Calculated properties

At the r2SCAN+rVV10 level, In2ErTlBr6 [#146] shows a conduction-band effective mass parallel to the ab plane of 1.8 m_e and an electron effective mass along c of 0.79 m_e. According to r2SCAN with spin–orbit coupling, Ca3C3Se [#187] has an intrinsic Seebeck coefficient at 900 K of 47 uV/K. At the r2SCAN level, PdNd2BaO5 [#127] shows a highest polar LO phonon frequency of 685 1/cm. According to PBEsol, CuSc3O [#221] has a net spin moment of 0.00 μB/atom. According to derived from AMSET without the carriers' screening of phonons (r2SCAN's bands fitted to HSE06's, with spin-orbit coupling), and from the phonons' Boltzmann equation (r2SCAN), SrP3 [#12] has a peak n-type ZT at 600 K with the lattice thermal conductivity scaled from 300 K of 0.448. At the SCAN+rVV10 level, Al4PAs2Sb [#111] shows a m_e* of 0.22 m_e. At the a dielectric-dependent hybrid with spin–orbit coupling level, the SrZrO3/BaTi0.75Hf0.25O3 heterojunction on NdScO3(001) shows a VBO (first layer − the second layer) of -0.653 eV, a theoretical energy gap of the first layer of 5.878 eV and a theoretical energy gap of the second layer of 3.446 eV. According to r2SCAN+rVV10, Ca3BiP [C2/m] has an enthalpy of formation of -1.17 eV/atom. At the r2SCAN+rVV10 level, C9H7BrCl3N3 [#4] shows an EFG tensor eigenvalue V_zz for Br of 78.4 ×10²¹ V/m², a quadrupole asymmetry parameter for bromine of 0.05, a Br quadrupolar coupling magnitude of 585 MHz and a highest nuclear quadrupole resonance frequency of bromine of 293 MHz. At the r2SCAN with spin–orbit coupling level, AlCo8Fe4Si3 [#166] shows a MAE density of -0.0095 MJ/m³, a magnetocrystalline anisotropy (MCA) of -0.0009 meV per magnetic atom and a spin magnetisation of 1.51 T. At the r2SCAN level, In3IrY4 [#123] shows an electronic density of states at the Fermi level N(E_F) of 0.47 per eV per atom. At the PET-OMat-S (machine-learned potential) level, Cd2Ca7SrBa2 [#107] shows a lowest zone-center optical phonon frequency (negative if imaginary) of 34.09 1/cm.